Calculated properties

[HSE06 hybrid DFT] zinc-blende SiC, C–vacancy defect pair (CSi–VSi) (remark: C_Si–v_Si(+1) can rearrange into a lower defect; C_Si–v_Si can rearrange into a lower defect; shallow levels aren't counted): highest stable charge = 1 e